Simulation summary

AgZn2AlO4 in I-42m | r2SCAN | second-order elastic constant C<sub>11</sub> 186 GPa | second-order elastic constant C<sub>12</sub> 140 GPa | second-order elastic constant C<sub>13</sub> 126 GPa | second-order elastic constant C<sub>33</sub> 143 GPa | second-order elastic constant C<sub>44</sub> 40.6 GPa | second-order elastic constant C<sub>66</sub> 59.0 GPa
TiAl(101)/NiGe(210) (MnP structure) interface | r2SCAN+rVV10 | interfacial separation 1.86 Å
orthorhombic B<sub>2</sub>GeO<sub>8</sub>Tb<sub>2</sub> in Pbcn | r2SCAN | Bader volume averaged over Tb sites 13.5 Å3 | Bader volume averaged over Ge sites 7.4 Å3 | Bader volume averaged over B sites 1.2 Å3 | Bader volume averaged over O sites 12.4 Å3
orthorhombic K<sub>2</sub>P<sub>2</sub>Pd in Cmcm, hole transport | HSE06 with spin–orbit coupling | maximum S²σ/τ at 300 K 37 ×10¹⁰ W/(m K² s) | maximum S²σ/τ at 600 K 61 ×10¹⁰ W/(m K² s) | maximum S²σ/τ at 900 K 73 ×10¹⁰ W/(m K² s)
tetragonal MgSe<sub>4</sub>Zn<sub>3</sub> in I-42m, Se on the Zn site (Se<sub>Zn</sub>), Wyckoff site 2b, x = 0, y = 0, z = 0.5, growth conditions minimizing the defect formation energy | r2SCAN with HSE06 band edges | midgap formation energy 1.77 eV
Pt3Si in P4/mbm | r2SCAN (remark: metallic, and in good metals electrons carry most of the heat) | B/G ratio 3.14 | longitudinal sound velocity v<sub>L</sub> 4.43 km/s | transverse speed of sound 2.09 km/s | average sound velocity 2.36 km/s | Debye temperature θ<sub>D</sub> 286 K | κ<sub>min</sub> 0.80 W m-1 K-1
hexagonal AgC<sub>2</sub>Li in P-6m2, (0001) biaxial strain, ε = -1.5% | HSE06 | strain perpendicular to the (0001) plane 0.017 %
defect chalcopyrite Al<sub>2</sub>HgS<sub>4</sub>, CB electrons | r2SCAN with spin–orbit coupling | absolute Seebeck coefficient S(T = 900 K) at doping level N = 1e+18 cm⁻³ -489 μV/K | absolute Seebeck coefficient S(T = 900 K) at doping level N = 1e+19 cm⁻³ -295 μV/K | absolute Seebeck coefficient S(T = 900 K) at doping level N = 1e+20 cm⁻³ -134 μV/K
InP/In0.9375Ga0.0625As0.125P0.875 on InP(001) | HSE06 with spin–orbit coupling | conduction band lineup (In<sub>0.9375</sub>Ga<sub>0.0625</sub>As<sub>0.125</sub>P<sub>0.875</sub> measured from InP) -0.054 eV | valence band lineup (InP measured from In<sub>0.9375</sub>Ga<sub>0.0625</sub>As<sub>0.125</sub>P<sub>0.875</sub>) -0.085 eV | calculated bandgap of InP 1.384 eV | calculated bandgap of In<sub>0.9375</sub>Ga<sub>0.0625</sub>As<sub>0.125</sub>P<sub>0.875</sub> 1.246 eV
tetragonal Al<sub>2</sub>As<sub>4</sub>BeSn in I-42m | r2SCAN+rVV10 | modulus of rigidity 45 GPa | Young's modulus of elasticity 113 GPa
tetragonal NbAs(001) deposited on orthorhombic NiSi(001) | r2SCAN+rVV10 | closest atomic contact across the interface 2.44 Å
KTP-type AsCsO<sub>5</sub>Ti | r2SCAN | energy above hull (E<sub>hull</sub>) 0.0 meV/atom | cohesive energy 5.14 eV/atom | density ρ 4.49 g/cc [experimental value: density = 4.511 g/cm³ (single crystal)]
orthorhombic MnSi<sub>2</sub>Ti in Pbam | r2SCAN | Ti 3d orbital occupancy per atom 3.0 | band center ε_3d − E<sub>F</sub> of occupied Ti states -2.15 eV | Mn 3d orbital occupancy per atom 6.1 | band center ε_3d − E<sub>F</sub> of occupied Mn states -2.24 eV | Si 3p orbital occupancy per atom 2.9 | band center ε_3p − E<sub>F</sub> of occupied Si states -4.05 eV
monoclinic AsRhSb in P2<sub>1</sub>/c | r2SCAN | second-order elastic constant C<sub>46</sub> -24.7 GPa
CsRbNbCl4Br2 in I-4m2, -1.5% uniaxial strain along [001] | LDA | calculated band-gap energy 0.00 eV
triclinic Li<sub>7</sub>Mn<sub>5</sub>O<sub>12</sub> in P-1 | r2SCAN+U | electron band mass 22.00 m0
monoclinic Cs<sub>3</sub>O<sub>4</sub>Rb in C2 | HSE06 (remark: doubtful: it includes the strain energy of another functional's geometry) | formation energy referenced to the Cmce phases of CsO and RbO 4.209 meV/atom
HP2-silicon disulfide, Mn at the Si position (Mn<sub>Si</sub>), Wyck. 4e, frac. coords 0.2 0.13 0.66, defect's lowest-energy growth limit | r2SCAN with HSE06 band edges (remark: further charges may be stable) | defect formation energy ΔH<sub>D</sub>,q (q = -1, E<sub>F</sub> = E<sub>V</sub>) 2.97 eV | defect formation energy ΔH<sub>D</sub>,q (q = -2, E<sub>F</sub> = E<sub>V</sub>) 5.85 eV
rhombohedral CaO<sub>12</sub>Rh<sub>2</sub>Sr<sub>7</sub> in R32 | r2SCAN | atomic volume 14.4 Å^3/atom
trigonal SnTe<sub>2</sub>Zn in P3m1 | r2SCAN+D3(BJ) | C<sub>33</sub> 27.17 GPa | C<sub>44</sub> 7.83 GPa | Poisson's ratio from the Hill-averaged bulk and shear moduli 0.276
ZnCrRhO4 in Imma | r2SCAN+U | second-order elastic constant C<sub>44</sub> 73.9 GPa | second-order elastic constant C<sub>55</sub> 71.2 GPa | second-order elastic constant C<sub>66</sub> 56.7 GPa
InS in R3m | r2SCAN+rVV10 | electron band mass 0.19 m0 [experimental value: InS (orthorhombic, Pnnm): electron mass = 0.4 m_e]
orthorhombic Al<sub>3</sub>Au<sub>2</sub>Hf<sub>2</sub>IrZr in Amm2 | r2SCAN | zz component of the Hf electric-field-gradient tensor in its principal axis system -10.6 ×10²¹ V/m² | quadrupole asymmetry parameter for hafnium 0.39 | absolute value of eQV_zz/h at the hafnium nucleus 861 MHz | highest-frequency Hf NQR line 182 MHz | zz component of the Zr electric-field-gradient tensor in its principal axis system -4.73 ×10²¹ V/m² | quadrupole asymmetry parameter for zirconium 0.63
Ti3TaN4 in Pm-3m, Ti 2p core level, reference: titanium, in space group 194 | r2SCAN | BE relative to E<sub>F</sub> 454.71 eV | ΔBE 0.91 eV | initial-state BE shift 1.11 eV | screening correction to the initial-state core-level shift -0.20 eV
monoclinic KScW<sub>2</sub>O<sub>8</sub> (potassium scandium tungstate) in C2/c | r2SCAN | absolute value of eQV_zz/h at the scandium nucleus 21.0 MHz | highest-frequency Sc NQR line 4.42 MHz | zz component of the W electric-field-gradient tensor in its principal axis system 23.2 ×10²¹ V/m² | quadrupole asymmetry parameter for tungsten 0.71
orthorhombic AlLaPt in Pnma | r2SCAN | Drude plasma energy ħΩ_p 2.56 eV | rms Fermi velocity ⟨v_F²⟩^(1/2) 3.57 ×10⁵ m/s | ρλ 30.9 ×10⁻¹⁶ Ω m² | ω<sub>p</sub>,min 2.05 eV | maximum plasma energy ħω_p 2.91 eV | ρλ product along the best axis 26.9 ×10⁻¹⁶ Ω m²
tetragonal Ba<sub>5</sub>Y in P4/mmm | r2SCAN | density ρ 3.60 g/cc
monoclinic Ca<sub>3</sub>La<sub>2</sub>Pt<sub>4</sub> in P2<sub>1</sub>/c | r2SCAN | La 5d orbital occupancy per atom 2.1 | band center ε_5d − E<sub>F</sub> of occupied La states -2.64 eV | La 4f orbital occupancy per atom 0.2 | band center ε_4f − E<sub>F</sub> of occupied La states -2.46 eV | Pt 5d orbital occupancy per atom 9.3 | band center ε_5d − E<sub>F</sub> of occupied Pt states -3.20 eV
triclinic FeO<sub>12</sub>V<sub>5</sub> in P1 | r2SCAN+U | effective mass of holes at an angle of 6° to [011] 1.5 m0 | effective mass of holes at an angle of 4° to [01−1] 2.0 m0 | effective hole mass along a direction tilted 6° from the normal to the b–c plane 13 m0
tetragonal Ag<sub>9</sub>AlZn<sub>2</sub> in P4/mmm | r2SCAN | ⟨q<sub>Bader</sub>⟩(Ag) -0.18 e | ⟨q<sub>Bader</sub>⟩(Zn) 0.32 e | ⟨q<sub>Bader</sub>⟩(Al) 1.01 e
rhombohedral BaC<sub>4</sub>Fe<sub>3</sub>O<sub>12</sub> in R3 | r2SCAN+U | conduction-band effective mass parallel to the ab plane 9.6 m0 | electron effective mass along c 14 m0
monoclinic Cu<sub>2</sub>HfSeTe<sub>2</sub> in C2/m, Hf-site vacancy (V<sub>Hf</sub>) | r2SCAN with HSE06 band edges (remark: further charges may be stable) | trap level E<sub>t</sub> − E<sub>v</sub> (2-/0) 0.13 eV | trap depth E<sub>c</sub> − E<sub>t</sub> (2-/0) 0.76 eV | trap level E<sub>t</sub> − E<sub>v</sub> (3-/2-) 0.29 eV | trap depth E<sub>c</sub> − E<sub>t</sub> (3-/2-) 0.59 eV